Calculated properties

TaW2Ge [C2/m, No. 12]
functional: DFT-r2SCAN
mass density: 15.81 g/cm³
ΔE vs. competing phases: 49 meV/atom
E_coh: 7.06 eV/atom
N(EF): 0.30 per eV per atom

CuCo4InSe8 [F-43m, No. 216]
functional: DFT-r2SCAN
remark: without LO-TO splitting
highest phonon wavenumber at q = 0 (without LO–TO splitting): 293 cm^-1